CsGdSe2 [R-3m] / r²SCAN+rVV10 shifted to the HSE06 gap / theoretical absorption threshold measured from the band-gap energy 0.50 eV / direct absorption onset at α = 10 μm⁻¹ 3.29 eV / coefficient of direct absorption for 589 nm light 0.00 per μm / ideal solar conversion efficiency of a 0.5 micron thick PV cell without phonon-assisted absorption 4.2 %
LiRuO3 [R3c] / DFT-r2SCAN / cell volume per atom 9.6 A^3/atom
C12H12CdO6 [C2/c] / DFT-HSE06 / theoretical energy band gap 3.13 eV
Nb6Co7 mu phase / r²SCAN+rVV10, for the best-conducting or the mean polarisation (remark: above a zero of ε1 at 10.23 eV that is too damped to count) / Epl of the lowest plasmon mode (best-conducting or average polarization) 20.10 eV
VIrGe [F-43m] / DFT-HSE06 / heat of formation -0.66 eV/atom
Sr3Pa2PuAs6 [C2/m] / r²SCAN+rVV10 / μ0M 0.21 T / spin polarization at the Fermi level 89 %
LaMn2O5 [Pbam] / r²SCAN+U / rigidity modulus 74.5 GPa / E-modulus 193 GPa / Poisson's ratio σ 0.30 / density 5.67 g/cm³ / bulk modulus 155 GPa / Ranganathan–Ostoja-Starzewski anisotropy index 0.35
InVBr3 [Pnma] / r²SCAN+U+rVV10 / cell volume per atom 27.6 A^3/atom
Ba2LuSbO6 [Fm-3m] / DFT-r2SCAN (remark: without LO-TO splitting) / highest optical phonon frequency at Γ 757 cm^-1
TiTe [Pnma] / DFT-r2SCAN / density of states at the Fermi level 0.54 per eV per atom
FePd2Cu [P4/mmm], +0.75% uniaxial strain along [001] / EAM (force field) / lowest q = 0 optical phonon frequency ν_opt (minus sign if imaginary) 99.37 cm^-1
C26H20Mn2N4O12P2 [P-1] / DFT-HSE06 / theoretical energy band gap 2.88 eV
orthorhombic ZnGeN2, Zn vacancy diffusion, ion charge: 2, path: the easiest / r²SCAN on a learned potential's paths / barrier height for migration 1.25 eV
CuMo17N36 [R3m] / DFT-r2SCAN / density 7.14 g/cm³ / energy relative to competing phases 130 meV per atom / E_coh 5.32 eV/atom / DOS at the Fermi level 0.12 per eV per atom
NaCdSb [Pnma], free holes / HSE06 + spin-orbit coupling / Seebeck coefficient α for a doping density of 1e+18/cm³ at 900 K -142 μV K⁻¹ / Seebeck coefficient α for a doping density of 1e+19/cm³ at 900 K 245 μV K⁻¹ / Seebeck coefficient α for a doping density of 1e+20/cm³ at 900 K 204 μV K⁻¹ / Seebeck coefficient α for a doping density of 1e+21/cm³ at 900 K 69 μV K⁻¹
InAlGa2O6 [Cm] / DFT-HSE06 / heat of formation -2.13 eV/atom
CoPd5Si2 [P-1] / r²SCAN+DMFT at 600 K with a fixed double counting, paramagnetic / charge gap of the paramagnetic DMFT solution 0.0 eV / max. local √⟨m_z²⟩ (DMFT) 1.52 μ_B / largest long-lived local moment along one axis in paramagnetic DMFT 0.79 μ_B
Sr2AuTe [Cmcm] / DFT-HSE06 / theoretical energy band gap 0.00 eV
Lu2O2(O2) [C2/m], Lu monovacancy (VLu), in equilibrium with the phases into which the crystal would decompose / r²SCAN with HSE06 band edges (remark: further charges may be stable) / formation energy at the VBM for charge state -2 6.74 eV / formation energy at the VBM for charge state -3 9.09 eV
Ba2TiSnO6 [Fm-3m] / WC / theoretical smallest valence-to-conduction band gap at the same k-point 3.058 eV
AuGa8 [I4/mmm] / DFT-r2SCAN / real part of the dielectric function at 633 nm -52 / imaginary part of the dielectric function at 633 nm 25
BeZnS2(010) surface [Pmn2_1], 21.7 Å film / DFT-PBEsol / CBM depth below vacuum 3.31 eV
YWN3 [P21/m] / DFT-r2SCAN / distance to the convex hull 36 meV per atom / E_coh 6.48 eV/atom / density 6.69 g/cm³ / formation energy with SOC -1.176 eV/atom
Al2SSe2 [Cc], -1% uniaxial strain along [001] / DFT-PBEsol (remark: doubtful) / mh* (harmonic average over directions) 0.723 m0
Ba2PdSbO6 [Fm-3m] / DFT-r2SCAN / magnetization M 0.00 μB/atom
Sc3Zr3TiN8 [R-3m] / DFT-r2SCAN / reflectance at 450 nm 36 % / reflectance at 550 nm 27 % / reflectance at 633 nm 21 % / reflectance at 650 nm 19 %
Pt6InSn [P4/mmm] / DFT-r2SCAN / Vzz at the In nucleus 0.38 ×10²¹ V/m² / quadrupole asymmetry parameter for indium 0.00 / size of the In NMR quadrupolar coupling CQ 7.16 MHz / maximum indium nuclear quadrupole resonance (NQR) frequency 1.19 MHz / Vzz at the Sn nucleus -0.26 ×10²¹ V/m² / quadrupole asymmetry parameter for tin 0.00
RbBeP [Pnma] / r²SCAN+rVV10 / size of the Be NMR quadrupolar coupling CQ 1.15 MHz / maximum beryllium nuclear quadrupole resonance (NQR) frequency 0.577 MHz / Vzz at the P nucleus 2.14 ×10²¹ V/m² / quadrupole asymmetry parameter for phosphorus 0.13
amorphous-SiO2/mostly crystalline HfO2 interface with an oxide layer of Nb and Ca in a 75:25 ratio / r²SCAN with HSE06's opening (remark: a learned potential made the glass) / theoretical electronic band gap of the slab model 4.162 eV
La3ZnGe3 [Imm2] / DFT-r2SCAN (remark: metallic, and in good metals electrons carry most of the heat) / ratio of bulk modulus to shear modulus 1.53 / P-wave velocity VP 4.43 km/s / transverse sound velocity 2.62 km/s / average sound velocity 2.90 km/s / Debye temperature (ΘD) 294 K / minimum lattice thermal conductivity 0.62 W m⁻¹ K⁻¹
cubic Laves phase NbCr2, substitutional Na impurity at the Cr site (NaCr), 1 in 16 / DFT-r2SCAN / lattice constant a 6.957 Å / mean dopant–neighbour distance over the 6 closest atoms 2.583 Å / change in average atomic volume 1.865 %
Mg2InTaO6 [R3] / DFT-r2SCAN / rigidity modulus 86.4 GPa / E-modulus 222 GPa / Poisson's ratio σ 0.28 / density 6.53 g/cm³ / bulk modulus 169 GPa / Ranganathan–Ostoja-Starzewski anisotropy index 0.10